Compound & Symmetry & Theory & Result \\
\hline
Y4Ag2InGa & R-3m & PBEsol & unit-cell volume (hexagonal axes) 565.1 Å³; number of formula units Z 3; volume per atom 23.55 Å³ \\
mercury difluoride (HgF₂) & Pnma, no. 62 & r2SCAN & unit-cell volume 161.2 Å³; number of formula units Z 4; volume per atom 13.43 Å³ \\
CsLiBrCl & P4/nmm & PBEsol & unit-cell volume 241.1 Å³; number of formula units Z 2 \\
NbSiP & C2/m, no. 12 & r2SCAN & unit-cell volume 188.2 Å³; number of formula units Z 4 \\